* Nb2VTeSe8 (#11), double counting: fixed, bands: pbesol, kelvin: 600: PBEsol+DMFT at 600 K with a fixed double counting share of the density of states projected onto magnetic ions at the poorer gap edge in dynamical mean-field theory (0 if there is no gap or a wide band sets it) 0.00 %